DFT results

## ScCo2Hf [Fm-3m]
hybrid DFT (HSE06) results
cell volume (Z = 4): 260.2 Å³